{"compound": "TlPa2S5", "space_group": "I4/mcm", "method": "r²SCAN+rVV10", "Tl 6s orbital occupancy per atom": 1.9, "VBM-referenced center of mass of the occupied Tl 6s partial DOS [eV]": -4.31, "Tl 6p orbital occupancy per atom": 0.8, "Pa 6d orbital occupancy per atom": 2.6, "Pa 5f orbital occupancy per atom": 1.7, "VBM-referenced center of mass of the occupied Pa 5f partial DOS [eV]": -1.77}
{"compound": "monoclinic Bi2W3O16Te2", "space_group": "C2/c, No. 15", "method": "r²SCAN", "shortest W–O bond length [angstrom]": 1.76, "shortest Te–O bond length [angstrom]": 1.87, "shortest Bi–O bond length [angstrom]": 2.20}